{"formula": "Y2PTe", "sg": "R3m, no. 160", "xc": "r2SCAN+rVV10", "calculated fundamental gap including spin–orbit effects [eV]": 0.00}